Computed values

r2SCAN+U run on V₂GaInO₆ (space group C2/m, #12) finished: unit cell volume = 912.0 Å³, number of formula units Z = 8
r2SCAN+rVV10 run on ZnHg₃S₄ (space group I4̄2m, #121) finished: volume of the unit cell = 381.3 Å³, number of formula units Z = 2
SevenNet-l3i5 (machine-learned potential) run on Mo₂W₃ (space group Fmmm, #69) finished: volume of the unit cell = 321.8 Å³, number of formula units Z = 4, volume per atom = 16.09 Å³
rev-vdW-DF2 run on CuBa (space group P6₃/mmc, #194) finished: unit-cell volume = 276.1 Å³, number of formula units Z = 4
r2SCANh run on CsCl-type PdSc finished: unit cell volume = 35.64 Å³, number of atoms in the cell = 2, volume per atom = 17.82 Å³
DFT-PBEsol run on RhIrBa₂As₂F₂ (space group P4̄m2, #115) finished: cell volume V = 160.0 Å³, number of formula units Z = 1
r2SCAN+rVV10 run on CaSr₂Br₆ (space group Pbcn, #60) finished: unit cell volume (36 atoms) = 1266 Å³
DFT-r2SCAN run on Ag₄CaO₃ (space group P1̄, #2) finished: cell volume (80 atoms) = 1328 Å³, volume per atom = 16.60 Å³